Simulation summary

Compound & Space group & Theory & Remark & Result \\
\hline
FeOCl & Pmmn & rev-vdW-DF2 & other calculations of this phase find no net moment & total spin moment 3.90 μB per formula unit \\
Ba2HgO4 & I4/mmm & DFT (r2SCAN) & - & total magnetic moment per formula unit 0.00 μB \\
PdBaS2 & I41/amd & r2SCAN+rVV10 & - & net magnetic moment 0.00 μB/formula unit \\
InMg3 & I4/mmm & DFT (PBEsol) & - & net magnetic moment 0.00 μB per formula unit \\
FeMo & Cmme & DFT-LDA & another spin order may be lower & net moment 2.08 μB/formula unit \\
FeMoSc & Imma & DFT (r2SCAN) & - & magnetic moment 0.00 μB per formula unit \\
CaYIr3Al & P-6m2 & DFT (r2SCAN) & - & magnetic moment per formula unit 0.00 μB \\
TiAg15 & Pmmm & DFT (r2SCAN) & - & net magnetic moment 0.00 μB/formula unit \\
CuZn2BS4 & I-42m & hybrid DFT (HSE06) & - & net moment per formula unit 0.00 μB \\
MoAlFe2O6 & P1 & r2SCAN+U & - & net magnetic moment 7.0 μB per formula unit \\
Hf6C3N5 & P-3m1 & DFT (r2SCAN) & - & magnetic moment 0.00 μB per formula unit \\
CrFe2Ru & I4/mmm & DFT (r2SCAN) & doubtful; another spin order may be lower & total magnetic moment 2.77 μB/formula unit \\
ZnCoO2 & P-6m2 & DFT (PBEsol) & another spin order may be lower & total magnetic moment per formula unit 3.00 μB \\
AlPdBa2 & R3m & r2SCAN+rVV10 & - & total spin moment per formula unit 0.75 μB \\
NbU3C4 & Pm-3m & optB86b-vdW & - & total magnetic moment per formula unit 0.00 μB \\
InCr2Nb3 & P-1 & DFT (r2SCAN) & - & magnetic moment 0.00 μB per formula unit \\
Zr2NiAs & P21/m & r2SCAN+rVV10 & - & net magnetic moment 0.00 μB per formula unit \\
WP & P-6m2 & DFT (PBEsol) & - & total magnetic moment 0.00 μB/formula unit \\
Mn12Nb & I-4m2 & DFT (r2SCAN) & - & total magnetic moment 0.00 μB per formula unit \\
NiAg & R-3m & DFT-LDA & doubtful; another spin order may be lower & magnetic moment 0.56 μB/formula unit \\
FeCo & Amm2 & DFT (PBE) & - & net magnetic moment 4.36 μB/formula unit \\
Li3SbNi2O6 & C2/m & LDA+U & other calculations of this phase find no net moment & magnetic moment 4.00 μB/formula unit \\
Ru2CuAg3 & Amm2 & OFR2 & another spin order may be lower & magnetic moment 0.79 μB/formula unit \\
Fe12PbO19 & P63/mmc & PBE+D3 & D3 may have made this false & magnetic moment per formula unit 19.87 μB \\
Sm4N2S3 & C2/m & DFT (r2SCAN) & 4f moments left out & total spin moment 0.00 μB per formula unit \\
Bi2NdLi3 & P-3m1 & HISS & other calculations of this phase find no net moment & total spin moment 3.38 μB/formula unit \\
AcEuO2Se & P3m1 & DFT (r2SCAN) & - & net magnetic moment 6.0 μB per formula unit \\
chalcopyrite InCuS2 & I-42d & HSE06+D3 & - & total spin moment per formula unit 0.00 μB \\
ZnMg4CaN4 & P63/mmc & DFT (r2SCAN) & - & magnetic moment 0.00 μB/formula unit \\
Co3Y2 & Cmce & r2SCAN+rVV10 & - & magnetic moment 0.00 μB/formula unit \\
Rh5CaAs2 & Immm & DFT (r2SCAN) & - & total magnetic moment 0.00 μB per formula unit \\
VW2Se4Te2 & P3m1 & r2SCAN+rVV10 & - & net magnetic moment 1.00 μB/formula unit \\